Task: estimate the r²SCAN+SOC result for CuMgSc (Cmcm, no. 63).
Answer: unit cell volume 218.1 Å³ and number of formula units Z 4

Q: What does DFT (r2SCAN) give for O7Ti2Y2 (P2_1, no. 4)?
A: The cell volume V is 514.4 Å³ and the number of formula units Z is 4.

Task: estimate the DFT-PBEsol result for Nb4O5Ti (P4/mmm, no. 123).
Answer: unit cell volume (30 atoms) 360.6 Å³

Task: estimate the hybrid DFT (HSE06) result for Mg2SeTe (I-42d).
Answer: conventional cell volume 475.6 Å³ and number of formula units Z 4

Task: estimate the SevenNet-0 (machine-learned potential) result for Al7GaN8 (Pmm2, no. 25).
Answer: cell volume 172.4 Å³, number of formula units Z 1 and volume per atom 10.78 Å³

Task: estimate the r²SCAN+rVV10 result for PdReZr2 (Fm-3m, no. 225).
Answer: volume of the unit cell (16 atoms) 287.2 Å³

Task: estimate the DFT-PBEsol result for AlCa2Ni2 (Immm, no. 71).
Answer: volume of the unit cell 190.7 Å³ and number of formula units Z 2

Task: estimate the DFT (r2SCAN) result for Nb4CoSi (P4/mcc).
Answer: volume of the conventional unit cell (12 atoms) 191.2 Å³ and volume per atom 15.93 Å³

Q: What does DFT-PBEsol give for CaO4Y2 (Fd-3m, no. 227)?
A: The volume of the unit cell is 868.6 Å³ and the number of atoms in the cell is 56.

Q: What does DFT-PBEsol give for B12Zr (Fm-3m, no. 225)?
A: The unit cell volume (52 atoms) is 399.4 Å³.

Task: estimate the MACE-MPA-0 (machine-learned potential) result for GeNSc3 (P4/mbm, no. 127).
Answer: conventional cell volume 165.6 Å³ and number of formula units Z 2

Task: estimate the DFT-PBE result for MgZnSe2 (P3m1).
Answer: unit cell volume 101.2 Å³ and number of atoms in the cell 4